Computed values

compound & symmetry & system & functional & remark & result \\
\hline
yttrium sulfide Y2S & P4/nmm & - & r2SCAN+rVV10 & - & Y 4d orbital occupancy per atom 2.1; DOS-weighted average of E − EF over occupied Y 4d states -2.13 eV; S 3p orbital occupancy per atom 4.6; DOS-weighted average of E − EF over occupied S 3p states -5.30 eV \\
La-Ni-Zn compound La2Ni2Zn & Immm & (0 0 1) surface plane, La-terminated, with Ni2Zn beneath & DFT (r2SCAN) & - & outward displacement of the outermost La atoms relative to the slab centre -0.20 Å \\
DySe2 & P4/nmm & - & DFT (r2SCAN) & - & average volume per atom 23 Å³ per atom \\
lutetium scandium hafnium oxide LuScHfO5 & Cmc21 & neutral vacancy on the O sublattice (site 1 of 5), 32 atoms per supercell, pure elements as reference & optPBE-vdW & doubtful: it includes the strain energy of another functional's geometry & energy of formation 6.8 eV \\
Ru-Pt-Ga-Al compound RuPtGaAl & F-43m & - & N12 & - & bulk modulus B0 209 GPa \\
Ba2HgO2At2 & C2/m & - & r2SCAN shifted to the HSE06 gap + SOC & - & photon energy at which the direct absorption coefficient reaches 1 μm⁻¹ 3.13 eV; calculated absorption onset relative to the band gap 0.29 eV; photon energy at which the direct absorption coefficient reaches 10 μm⁻¹ 3.80 eV; α at 589 nm (direct transitions only) 0.00 per μm; ideal PCE at 0.5 μm absorber thickness (direct transitions only) 2.9 % \\
Ta-Mn-Ir-Al compound TaMnIrAl & F-43m & - & DFT-PBEsol & - & Hill-averaged shear modulus GH 130.5 GPa; Young's modulus E in the Hill approximation 334.3 GPa; second-order elastic constant C11 422.9 GPa; second-order elastic constant C12 170.6 GPa; second-order elastic constant C44 133.4 GPa; Hill-averaged Poisson ratio 0.281 \\
PtP2O6F2 & P-3 & - & r2SCAN+rVV10 & - & elastic stiffness constant C15 0.8 GPa \\
MgMn3STe3 & C2 & - & hybrid DFT (HSE06) & - & maximum atom-resolved spin moment 4.425 μB \\
fairfieldite (Ca2Mn(PO4)2·2H2O) & - & - & r2SCAN+U & - & elastic stiffness constant C44 31.6 GPa; elastic stiffness constant C55 39.3 GPa; elastic stiffness constant C66 52.4 GPa; elastic stiffness constant C14 6.6 GPa; elastic stiffness constant C15 3.3 GPa; elastic stiffness constant C16 -5.7 GPa \\
In2SiO5 & C2/m & - & DFT (r2SCAN) & - & mass per unit volume 4.87 g/cm3; energy above the lowest-energy combination of other phases 107 meV per atom; energy of cohesion 5.16 eV per atom \\
Ti-Co-Cu compound Ti6Co5Cu & Immm & - & r2SCAN + SOC & - & magnetic anisotropy energy (MAE) 0.0011 meV per magnetic atom; magnetic hardness parameter κ 0.31; spin contribution to the magnetization 0.26 T \\
Ca2YW2O8(AsO4) & I41/a & - & DFT (r2SCAN) & - & mean coefficient of linear thermal expansion at 1000 K 12.8 ppm/°C \\
AgBSnO4 & I-4 & - & MACE-MPA-0 (machine-learned potential) & - & lowest zone-center optical phonon frequency (negative if imaginary) 50.45 1/cm \\
sodium silver tin bromide NaAgSn2Br6 & R3 & Sn-119 Moessbauer spectrometry & r2SCAN+rVV10 & - & mean IS (vs. CaSnO3 or SnO2) 4.06 mm/s \\
titanium tin oxide TiSn9O20 & C2/m & - & DFT (r2SCAN) & - & calculated band gap Eg 2.2 eV \\